formula, symmetry, method, result
Ba2Ag6ZnGa, No. 166, r2SCAN, principal EFG component V_zz at the Ba site -4.78 ×10²¹ V/m²; η of the EFG at Ba 0.00; absolute value of eQV_zz/h at the barium nucleus 27.3 MHz; Ba NQR frequency ν_NQR (highest line) 13.6 MHz; principal EFG component V_zz at the Ag site -9.94 ×10²¹ V/m²; η of the EFG at Ag 0.44
Y4CON2, I4/mmm, r2SCAN, principal EFG component V_zz at the N site 0.18 ×10²¹ V/m²; η of the EFG at N 0.00; absolute value of eQV_zz/h at the nitrogen nucleus 0.091 MHz; N NQR frequency ν_NQR (highest line) 0.068 MHz
Pd8In2Sb, C2/m, r2SCAN, principal EFG component V_zz at the In site -5.63 ×10²¹ V/m²; η of the EFG at In 0.78; absolute value of eQV_zz/h at the indium nucleus 105 MHz; In NQR frequency ν_NQR (highest line) 16.6 MHz; principal EFG component V_zz at the Sb site -8.54 ×10²¹ V/m²; η of the EFG at Sb 0.11
KPO3, Pnma, r2SCAN, principal EFG component V_zz at the K site 2.21 ×10²¹ V/m²; η of the EFG at K 0.88; absolute value of eQV_zz/h at the potassium nucleus 3.23 MHz; K NQR frequency ν_NQR (highest line) 1.81 MHz; principal EFG component V_zz at the P site -8.44 ×10²¹ V/m²; η of the EFG at P 0.58
MnFe2(PO4)3, No. 15, r²SCAN+U, principal EFG component V_zz at the Mn site 3.59 ×10²¹ V/m²; η of the EFG at Mn 0.83; absolute value of eQV_zz/h at the manganese nucleus 28.6 MHz; Mn NQR frequency ν_NQR (highest line) 7.78 MHz; principal EFG component V_zz at the Fe site 4.84 ×10²¹ V/m²; η of the EFG at Fe 0.70
Na2TiV2O6, No. 12, r²SCAN+U, principal EFG component V_zz at the Na site -1.10 ×10²¹ V/m²; η of the EFG at Na 0.04; absolute value of eQV_zz/h at the sodium nucleus 2.76 MHz; Na NQR frequency ν_NQR (highest line) 1.38 MHz; principal EFG component V_zz at the Ti site 2.16 ×10²¹ V/m²; η of the EFG at Ti 0.41
Y12Co6Ni, No. 204, r2SCAN, principal EFG component V_zz at the Y site -4.47 ×10²¹ V/m²; η of the EFG at Y 0.53; principal EFG component V_zz at the Co site 4.77 ×10²¹ V/m²; η of the EFG at Co 0.76; absolute value of eQV_zz/h at the cobalt nucleus 48.5 MHz; Co NQR frequency ν_NQR (highest line) 9.74 MHz
Rb3Na2AuP2, No. 194, r²SCAN+rVV10, principal EFG component V_zz at the Na site 1.69 ×10²¹ V/m²; η of the EFG at Na 0.00; absolute value of eQV_zz/h at the sodium nucleus 4.24 MHz; Na NQR frequency ν_NQR (highest line) 2.12 MHz; principal EFG component V_zz at the P site 1.40 ×10²¹ V/m²; η of the EFG at P 0.00